Calculated properties

At the r2SCAN with HSE06 band edges level, N at the O position in Sr₆ScAl(BO₃)₆ in #148 (crystallographic site 18f, atomic coordinates (0.03, 0.88, 0.14)) shows a (1+/0) charge transition level above the VBM of 0.80 eV, a donor ionization energy (1+/0) of 6.10 eV, an acceptor ionization energy (0/1-) of 2.85 eV and a (0/1-) charge transition level below the CBM of 4.04 eV.

At the r²SCAN level, Ca₂PaPuO₈ in #65 shows a net magnetic moment μ of 0.08 μB/atom.

According to r2SCAN+U, CaMgMnF₆ in #163 has a critical temperature for antiferromagnetic order of 1.2 K, a TMF of 1.5 K, a Curie–Weiss θ of -0.64 K, a bandwidth of the spin-wave dispersion of 0.17 meV and a speed of the fastest magnons of 0.073 km s⁻¹.

At the r2SCAN with spin–orbit coupling level, mobile electrons in Ag₂CdSiSe₃S in #8 shows a Seebeck coefficient α for a doping density of 1e+18/cm³ at 900 K of -400 μV/K, a Seebeck coefficient α for a doping density of 1e+19/cm³ at 900 K of -217 μV/K and a Seebeck coefficient α for a doping density of 1e+20/cm³ at 900 K of -80 μV/K.

According to r2SCAN+rVV10, MoTe2 in P-6m2 has an energy separation ΔE to the next valence band of 1.50 eV.

At the r²SCAN level, BaVTeO₆ in #163 shows a mean atomic volume of 14.9 Å^3/atom.

According to r2SCAN+U, strontium cobalt tungstate in #2 has a B/G ratio of 3.42, a longitudinal sound velocity of 5.52 km s⁻¹, a shear wave velocity of 2.53 km s⁻¹, a mean sound velocity vm of 2.85 km s⁻¹, a ΘD of 366 K and a κL,min of 1.1 W/m-K.

According to r²SCAN, LiSr₂ScSi₂ in #72 has a zz component of the Si electric-field-gradient tensor in its principal axis system of 2.94 ×10²¹ V/m² and a quadrupole asymmetry parameter for silicon of 0.33.